| Crystal | Symmetry | System | Theory | Antiferromagnetic ordering temperature T_N by HSE06 total-energy mapping [K] |
|---|---|---|---|---|
| NiTeO3 | No. 62 | transition: Néel | HSE06 fit to orders, Monte Carlo | 64 |